Computed values

Task: estimate the r2SCAN result for Cu3MoS4 (#215).
Answer: g(EF) 0.67 per eV per atom

Task: estimate the r2SCAN result for V2P (P-62m).
Answer: g(EF) 0.35 per eV per atom

Q: What does r2SCAN give for SmCuP2 (#139)?
A: The g(EF) is 0.19 per eV per atom.

Q: What does r2SCAN give for Zr2CuAu (P4mm)?
A: The g(EF) is 0.54 per eV per atom.